Simulation summary

r2SCAN meta-GGA predicts that BaMg2Ga2N4 (Cm, monoclinic) (at 600 K) has a frequency below which heat is carried (50%) of 59 cm-1 and a frequency below which heat is carried (90%) of 274 cm-1. r²SCAN+rVV10 with HSE06 band edges gives cubic InAs(110) with a tetragonal InGaSb2(100) [zincblende (110)] overlayer (remark: not checked against measurements) a valence offset (film less substrate) of 0.66 eV and a conduction offset (film less substrate) of 0.49 eV. r2SCAN meta-GGA predicts that Ta6InSb (Pm-3, cubic) has a states at the Fermi level per eV per atom of its element (Ta 5d) of 1.40, a states at the Fermi level per eV per atom of its element (In 5s) of 0.025, a states at the Fermi level per eV per atom of its element (In 5p) of 0.33, a states at the Fermi level per eV per atom of its element (Sb 5s) of 0.021 and a states at the Fermi level per eV per atom of its element (Sb 5p) of 0.16. r²SCAN+rVV10 predicts that Rh2OS2 (P21/m) has a volume of 15 Å³/atom. HSE06 hybrid DFT predicts that CuAl2Si2O7F2 (Pnma) has a sizes of the largest moments within atomic spheres (Cu) of 0.77 μB. r2SCAN meta-GGA gives the (101) surface of LaDyTi2O5S2 (I4mm, tetragonal) a surface energy of 1.0 J/m2. r2SCAN meta-GGA predicts that YMn2GeSi (I4mm, tetragonal) has a shear modulus of 60 GPa and a Young's modulus of 147 GPa. MACE-MPA-0 (machine-learned potential) predicts that BaLa2SnO6 (R3, rhombohedral) has an energy of formation of -2.9 eV/atom. r²SCAN with HSE06 band edges predicts that a TaCo2 contact to diamond(100) (remark: this method failed its lab check) has an electron barrier of 4.46 eV and a hole barrier of 0.83 eV. r2SCAN meta-GGA gives the (0001) surface of Mg5Pd2 (P63/mmc, hexagonal) (terminated by Mg over 3 Mg and, on the other side, terminated by 3 Mg over Mg3Pd4) a mean surface energy of 0.89 J/m² and a mean tensile surface stress averaged over directions of 1.4 N/m. r2SCAN meta-GGA predicts that La2PdCu3P4 (P-4m2) has an interband ε2 (0.5 eV) of 47, an interband ε2 (0.75 eV) of 24, an interband ε2 (1 eV) of 16, an interband ε2 (1.25 eV) of 13, an interband ε2 (1.5 eV) of 12 and an interband ε2 (2 eV) of 18. r2SCAN meta-GGA predicts that CaY2Si3O10 (P-1) has a field gradient Vzz (Ca) of -3.91 ×10²¹ V/m², a field gradient's asymmetry (Ca) of 0.33, a quadrupole coupling size (Ca) of 3.86 MHz and a highest NQR line (Ca) of 0.818 MHz. r²SCAN with HSE06 band edges gives Cu vacancy in Er3CuSnS7 (P63) (in the growth that favours it most) a formation energy with Fermi level in mid gap of 0.41 eV. r²SCAN+rVV10 gives tetragonal cobalt(II) selenide a largest atomic moment of 1.69 μB, a magnetisation of 0.00 T, a size of the spin polarisation at Fermi level of 0.00 % and a lead of parallel spins over the best other order of -60.6 meV per magnetic atom. r2SCAN meta-GGA predicts that V5Al2C3 (R-3m) has a colour CIELAB (L*) of 73, a colour CIELAB (a*) of 3, a colour CIELAB (b*) of -3 and a colour CIELAB (C*) of 5. r²SCAN+U predicts that BiNiF5 (C2/c, monoclinic) has an energy above hull of 68 meV/atom, a density of 5.65 g/cm³ and a formation energy with spin-orbit coupling of -2.335 eV/atom. HSE06 hybrid DFT gives LiAgHg2Br6 (R-3) a calculated least direct gap of 2.46 eV, a calculated band gap with spin-orbit coupling of 2.42 eV and a calculated least direct gap with spin-orbit coupling of 2.42 eV. r2SCAN meta-GGA predicts that ZrMnGe (Pnma, orthorhombic) has a volume of 17 Å³/atom. HSE06 hybrid DFT gives Sr3CrTa2O9 (P-3m1, trigonal) a calculated gap of one spin of 4.32 eV. DFT (PBEsol) predicts that strontium metatantalate (P-31m, trigonal) (+1.2% biaxial strain in the (10-10) plane) (remark: doubtful) has a hole mass (harmonic mean over directions) of 4.299 m_e. r²SCAN+rVV10 predicts that K2Sn(SH)6 (R-3, rhombohedral) has an energy of formation of -0.6 eV/atom. r²SCAN+U predicts that SrCrF5 (C2/c) has a calculated least direct gap of 3.27 eV. r²SCAN+rVV10 predicts that the (100) surface of Al2Te2Se (Imm2, orthorhombic) has a surface energy of 0.5 J/m2. r2SCAN meta-GGA gives Pd2Ag3Zn (P4/mmm, tetragonal) (spin-orbit: if heavy) a resistivity at 300 K of a square wire 8 nm wide in r2SCAN, with any correction for spin-orbit coupling of 18.2 μΩ cm. r2SCAN meta-GGA gives ordered Ga0.75Al0.25 (Cmmm, orthorhombic) (remark: elastically unstable) an elastic constant (C44) of 12.4 GPa, an elastic constant (C55) of -1.3 GPa and an elastic constant (C66) of 9.9 GPa. DFT (PBEsol) predicts that the (110) surface of La4Ag3Cu (P4/mmm, tetragonal) (13.1 Å film) has a surface energy of 0.8 J/m2. r²SCANh predicts that substitutional Sb on the P site (Sb_{P}) (site 2 of 2) in iridium diphosphide (P21/c, monoclinic) (12.5% Sb) has a calculated widest gap near the Fermi level of 0.896 eV and a calculated gap between filled and empty levels of 0.896 eV. As measured, undoped IrP2 (arsenopyrite, P21/c) has an optical gap of 1.1 eV (single crystal, 295 K, contains 0.24 wt% Sn and 0.006 wt% Cu, optical absorption). DFT (PBEsol) gives Pd2Tl3 (P-3m1) (-2.4% biaxial strain in the (10-10) plane) a lowest optical phonon at the zone centre (negative if imaginary) of 54.08 cm⁻¹. r2SCAN meta-GGA gives Sc5HfZr2 (Pbam, orthorhombic) a colour CIELAB (L*) of 77, a colour CIELAB (a*) of 1, a colour CIELAB (b*) of 3 and a colour CIELAB (C*) of 3. DFT (PBEsol) gives Li3BiTe4 (I4/mmm, tetragonal) (remark: doubtful) a density of states within about 0.2 eV of the Fermi level of 0.844 states/eV per atom. MS-PBEl predicts that Zr6CrAs2 (P-62m, hexagonal) (at 15 GPa) has a calculated band gap of 0.0 eV. DFT (PBEsol) predicts that the (110) surface of SrIn2I4 (C2/m, monoclinic) (13.3 Å film) has a surface ionization energy of 5.2 eV.